When rhombohedral MgCdSeS (R3m) is calculated with r²SCAN+rVV10, the vibrational contribution to the entropy at 50 K is 21.2 J/(mol K), the vibrational contribution to the entropy at 100 K is 51.2 J/(mol K), the vibrational contribution to the entropy at 200 K is 101.6 J/(mol K), the vibrational contribution to the entropy at 298 K is 136.8 J/(mol K), the vibrational contribution to the entropy at 600 K is 203.6 J/(mol K) and the vibrational contribution to the entropy at 1000 K is 254.0 J/(mol K).
We ran PBEsol+DMFT on tetragonal Zr<sub>3</sub>Ti<sub>2</sub>Ag (P4/mmm) and found that its coefficient of the T-linear term in the electronic heat capacity is 20.772 mJ/(mol K²).
When orthorhombic ZnCo<sub>3</sub>F<sub>8</sub> (C222) is calculated with r²SCAN+U, the vibrational contribution to the entropy at 50 K is 22 J/(mol K), the vibrational contribution to the entropy at 100 K is 77 J/(mol K), the vibrational contribution to the entropy at 200 K is 196 J/(mol K), the vibrational contribution to the entropy at 298 K is 290 J/(mol K), the vibrational contribution to the entropy at 600 K is 484 J/(mol K) and the vibrational contribution to the entropy at 1000 K is 632 J/(mol K).
We ran a learned potential, harmonic, at constant volume, without any electrons' part, on a structure that the potential relaxed and DFT didn't on rhombohedral CuSn<sub>2</sub>SbTe<sub>4</sub> (R3m) and found that its constant-volume heat capacity C<sub>V</sub> at 298 K (MLIP, harmonic approximation) is 196.0 J/(mol K).
When VPt8Zn2 (C2/m) is calculated with r²SCAN, the energy above the ground-state hull is 78 meV/atom, the cohesive energy (E<sub>coh</sub>) is 5.23 eV/atom, the electronic density of states at the Fermi level N(E<sub>F</sub>) is 0.84 per eV per atom, the γ<sub>band</sub> is 21.8 mJ/(mol K²), the mass per unit volume is 17.79 g/cm^3 and the ΔE<sub>f</sub> with SOC is -0.389 eV/atom.
When tetragonal Ba<sub>2</sub>Au<sub>3</sub>GaSb<sub>4</sub> (P-4m2) is calculated with r²SCAN+rVV10, the energy above the ground-state hull is 53 meV/atom, the cohesive energy (E<sub>coh</sub>) is 3.65 eV/atom, the electronic density of states at the Fermi level N(E<sub>F</sub>) is 0.27 per eV per atom, the γ<sub>band</sub> is 6.4 mJ/(mol K²), the mass per unit volume is 8.86 g/cm^3 and the ΔE<sub>f</sub> with SOC is -0.644 eV/atom.
We ran r²SCAN on tetragonal AgZn<sub>2</sub>GaO<sub>4</sub> (I-42m) and found that its molar heat capacity at constant volume at 50 K is 41.6 J/(mol K), its molar heat capacity at constant volume at 100 K is 80.0 J/(mol K), its molar heat capacity at constant volume at 200 K is 132.8 J/(mol K), its molar heat capacity at constant volume at 298 K is 160.8 J/(mol K), its molar heat capacity at constant volume at 600 K is 188.0 J/(mol K) and its molar heat capacity at constant volume at 1000 K is 195.2 J/(mol K).
We ran r²SCAN+rVV10, harmonic, at constant volume on tetragonal CuAu<sub>2</sub>SbTe<sub>4</sub> (I-42m) (element: Te) and found that its harmonic heat capacity C<sub>V</sub> at 298 K (r2SCAN) is 194.4 J/(mol K).
When RuCo2Al3 (P4/mmm) is calculated with PBEsol+DMFT, the coefficient of the T-linear term in the electronic heat capacity is 6.072 mJ/(mol K²).
We ran PBEsol+DMFT on orthorhombic HfNi<sub>5</sub> (Cmmm) and found that its coefficient of the T-linear term in the electronic heat capacity is 17.004 mJ/(mol K²).
When monoclinic Gd<sub>4</sub>Al<sub>4</sub>O<sub>11</sub> (Pm) is calculated with r²SCAN, the molar heat capacity at constant volume at 50 K is 49 J/(mol K), the molar heat capacity at constant volume at 100 K is 129 J/(mol K), the molar heat capacity at constant volume at 200 K is 272 J/(mol K), the molar heat capacity at constant volume at 298 K is 353 J/(mol K), the molar heat capacity at constant volume at 600 K is 437 J/(mol K) and the molar heat capacity at constant volume at 1000 K is 460 J/(mol K).
We ran r²SCAN+rVV10 on monoclinic Ge<sub>2</sub>SbTe<sub>4</sub> (C2/m) and found that its energy above the ground-state hull is 87 meV/atom, its cohesive energy (E<sub>coh</sub>) is 3.00 eV/atom, its electronic density of states at the Fermi level N(E<sub>F</sub>) is 0.36 per eV per atom, its γ<sub>band</sub> is 5.95 mJ/(mol K²), its mass per unit volume is 6.12 g/cm^3 and its ΔE<sub>f</sub> with SOC is -0.006 eV/atom. Experimentally, Ge2SbTe4 (amorphous) has a density of 5.9 g/cm³ (film, X-ray reflectometry).